Computed values

We ran r²SCAN on Sc5Rh4Ag (P4/mmm) and found that its current spin polarization P (majority minus minority) is 0.00 %, its minimum directional plasma frequency is 4.09 eV, its max. eigenvalue of the ω_p tensor is 4.32 eV, its ρλ figure of merit is 16.8 10⁻¹⁶ Ω m², its resistivity times electron mean free path along the axis where the product is smallest is 16.7 10⁻¹⁶ Ω m² and its resistivity times electron mean free path along the axis where the product is largest is 16.8 10⁻¹⁶ Ω m².
We ran r²SCAN on TaAlSi (Fdd2) and found that its current spin polarization P (majority minus minority) is 0.00 %, its minimum directional plasma frequency is 4.36 eV, its max. eigenvalue of the ω_p tensor is 4.50 eV, its ρλ figure of merit is 17.0 10⁻¹⁶ Ω m², its resistivity times electron mean free path along the axis where the product is smallest is 16.7 10⁻¹⁶ Ω m² and its resistivity times electron mean free path along the axis where the product is largest is 17.2 10⁻¹⁶ Ω m².
We ran r²SCAN on Zr3Nb2Ge3 (P63/mcm) and found that its current spin polarization P (majority minus minority) is 0.00 %, its minimum directional plasma frequency is 2.04 eV, its max. eigenvalue of the ω_p tensor is 3.46 eV, its ρλ figure of merit is 24.1 10⁻¹⁶ Ω m², its resistivity times electron mean free path along the axis where the product is smallest is 17.0 10⁻¹⁶ Ω m² and its resistivity times electron mean free path along the axis where the product is largest is 30.4 10⁻¹⁶ Ω m².